Formula & Space group & Method & Remark & Result \\
\hline
ordered Pd3Te0.5Se1.5 & R3 & TM & - & conventional cell volume (hexagonal axes) 570.0 Å³; number of atoms in the cell 30; volume per atom 19.00 Å³ \\
Cu5Ni & P-6m2 & GGA-PBE & - & conventional cell volume 70.68 Å³; number of atoms in the cell 6 \\
GaAl3PSb3 & Cm & HSE12s & - & conventional cell volume 428.0 Å³; number of atoms in the cell 16; volume per atom 26.75 Å³ \\
C9H6FNO3Te & P-1 & DFT-LDA & - & conventional cell volume (42 atoms) 416.1 Å³ \\
Ni4MgSb & C2/m & MACE-MPA-0 (machine-learned potential) & doubtful & conventional cell volume (12 atoms) 159.9 Å³; volume per atom 13.33 Å³ \\
Hf3Ga5 & Pmmm & DFT-LDA & - & conventional cell volume 133.5 Å³; number of atoms in the cell 8 \\
MgSb2O4 & P42/mbc & r2SCAN meta-GGA & - & conventional cell volume 430.9 Å³; number of atoms in the cell 28 \\
cobalt disulphide & Pa-3 & MACE-MPA-0 (machine-learned potential) & - & conventional cell volume 162.6 Å³; number of formula units Z 4 \\
TlNbF8 & Amm2 & GGA-PBEsol & - & conventional cell volume (Z = 2) 274.8 Å³ \\
Ti3Mo & Imma & PET-OMAD-S (machine-learned potential) & - & conventional cell volume 253.3 Å³; number of formula units Z 4; volume per atom 15.83 Å³ \\
TaN2F4 & P-1 & rVV10 & - & conventional cell volume (7 atoms) 117.7 Å³ \\
CrMoN2 & P-3m1 & GGA-PBE & - & conventional cell volume 36.49 Å³; number of formula units Z 1; volume per atom 9.123 Å³ \\
NbSi3C4 & P3m1 & optB88-vdW & - & conventional cell volume 91.73 Å³; number of atoms in the cell 8; volume per atom 11.47 Å³ \\
BaCu2Ga5 & Immm & r2SCAN meta-GGA & - & conventional cell volume 299.5 Å³; number of atoms in the cell 16 \\
Pd3Pt5B4 & Cm & r2SCAN meta-GGA & - & conventional cell volume (24 atoms) 311.0 Å³; volume per atom 12.96 Å³ \\
Zn2SnSe4 & I-42m & r2SCAN meta-GGA & - & conventional cell volume 359.5 Å³; number of atoms in the cell 14 \\
Co5Be3GeSi & R3m & r2SCAN meta-GGA & - & conventional cell volume (hexagonal axes) 284.1 Å³; number of formula units Z 3 \\
MgPd4Au4 & I4/mmm & GGA-PBEsol & - & conventional cell volume 282.7 Å³; number of atoms in the cell 18 \\
ordered GaTe0.5S0.5 & P63mc & MACE-MPA-0+D3(BJ) (machine-learned potential) & - & conventional cell volume (8 atoms) 207.3 Å³; volume per atom 25.92 Å³ \\
LiScO2 & P41212 & MACE-MPA-0 (machine-learned potential) & - & conventional cell volume 213.1 Å³; number of formula units Z 4; volume per atom 13.32 Å³ \\
τ-AlMn & P4/mmm & GGA-PBE & - & conventional cell volume 26.43 Å³; number of formula units Z 1; volume per atom 13.21 Å³ \\
IrCo & P-3m1 & PET-OMat-S (machine-learned potential) & - & conventional cell volume (Z = 2) 51.96 Å³ \\
NaLaSn2Se4 & Fmm2 & r2SCAN meta-GGA & - & conventional cell volume (32 atoms) 893.8 Å³ \\
SrVNO2 & Ima2 & mBEEF & - & conventional cell volume 245.8 Å³; number of atoms in the cell 20 \\
Ag2Cr3SeS5Te & P3 & GGA-PBEsol & - & conventional cell volume 203.9 Å³; number of formula units Z 1 \\
SrFe2SiP & I4mm & vdW-DF-cx & - & conventional cell volume (Z = 2) 159.8 Å³ \\
KOH & Cmc21 & r2SCAN+rVV10 & - & conventional cell volume 158.8 Å³; number of atoms in the cell 12; volume per atom 13.23 Å³ \\
FePd6Ir & P4/mmm & GGA-PBEsol & - & conventional cell volume (Z = 1) 113.4 Å³; volume per atom 14.18 Å³ \\
Ga4Al2PN5 & C2 & r2SCAN meta-GGA & - & conventional cell volume 297.3 Å³; number of formula units Z 2; volume per atom 12.39 Å³ \\
Na4AuHCl2 & P2/m & r2SCAN meta-GGA & - & conventional cell volume (Z = 1) 175.8 Å³; volume per atom 21.97 Å³ \\
Cs2SnBrCl3I2 & Fmm2 & HSE06 hybrid DFT & - & conventional cell volume 1416 Å³; number of formula units Z 4; volume per atom 39.33 Å³ \\
ZrNb3 & Cmme & r2SCAN meta-GGA & - & conventional cell volume (Z = 4) 307.4 Å³ \\